compound  symmetry  case  method  result
HfZrPdAg  P4mm, No. 99  -  r2SCAN  plasma frequency 4.23 eV; rms Fermi velocity 5.18 ×10⁵ m/s; resistivity times mean free path 14.8 ×10⁻¹⁶ Ω m²; lowest plasma frequency 4.14 eV; highest plasma frequency 4.39 eV; resistivity times mean free path along best axis 14.0 ×10⁻¹⁶ Ω m²
Bi₆O₅F₈  P1, No. 1  -  r2SCAN  mean electron mass 0.69 m_e
YNi₄Al  Cmmm, No. 65  -  r2SCAN  field gradient Vzz (Y) 7.98 ×10²¹ V/m²; field gradient's asymmetry (Y) 0.11; field gradient Vzz (Al) 2.71 ×10²¹ V/m²; field gradient's asymmetry (Al) 0.76; quadrupole coupling size (Al) 9.61 MHz; highest NQR line (Al) 2.64 MHz
Y₅SbP₄  Immm, No. 71  +6.75% shear strain between [010] and [001]  PBEsol  density of states within about 0.2 eV of the Fermi level 0.151 states/eV per atom; energy relative to the unstrained cell 12.12 meV/atom; shear stress 2.470 GPa